{"compound": "orthorhombic KTm₂Cu₃Se₅", "space_group": "Cmcm, No. 63", "system": "V_Se⁰ defect, 4c site (0, 0.75, 0.25), under Se-rich conditions", "method": "DFT-r2SCAN", "formation energy [eV]": 3.26}
{"compound": "MgIrP", "space_group": "P31m", "system": "neutral P vacancy (next to 6 Ir and 3 Mg), 27-atom cell, from the pure elements", "method": "r2SCAN+rVV10", "remark": "doubtful: it includes the strain energy of another functional's geometry", "formation energy [eV]": 0.09}
{"compound": "tetragonal SrAg₂F₈", "space_group": "I422, No. 97", "system": "V_F⁰ defect, F-rich conditions", "method": "DFT-r2SCAN", "formation energy [eV]": 2.17}
{"compound": "tetragonal Mg₂La₂Sb₂N", "space_group": "I4/mmm, No. 139", "system": "Laᵢ⁰ defect, vs. pure elements, 35 atoms/cell", "method": "PET-OMat-S (machine-learned potential)", "formation energy [eV]": 3.11}